Simulation summary

MnNi6As [Fm-3m] was studied in r²SCAN, where its magnetic moment equals 0.86 μB per atom.
Within r²SCAN, In6AlP7 [R3m] is found to have a lattice constant a of 4.132 Å, a lattice constant c of 70.93 Å, a density of 4.430 g/cm³ and a mean distance to the nearest neighbour of 2.512 Å.
Antisite Sr on the Mg sublattice (Sr_Mg) in tetragonal Sr2MgWO6 was studied in r²SCAN with HSE06 band edges, where its emission width at 300 K (electron capture at charge +1) equals 0.77 eV.
Y2Ir3Si5 [Ibam] was studied in r²SCAN, where its unscreened plasma energy of free electrons equals 2.56 eV, its least unscreened plasma energy over polarisations equals 2.31 eV, its lowest plasmon equals 19.28 eV, its sunlight absorbed by an opaque piece equals 51 %, its daylight through a 10 nm film equals 37 % and its width of hyperbolic range equals 0.00 eV.
I41/amd TiO2(112) on F-43m ZnS(100), fit 2 was studied in r²SCAN+rVV10 with HSE06 band edges, where its valence offset (film less substrate) equals -1.48 eV and its conduction offset (film less substrate) equals -1.29 eV.
Within r²SCAN, Au2InAl [P21/m] is found to have a density of 11.71 g/cm³, an energy above competing phases of 33 meV/atom, a cohesive energy of 3.52 eV/atom and a states at Fermi level of 0.25 per eV per atom.
Ag3TcBr2Cl6 [C2/m] was studied in r²SCAN, where its magnon bandwidth equals 70 meV.
SO2F2 [P41212] was studied in HSE, where its theoretical band gap equals 8.34 eV.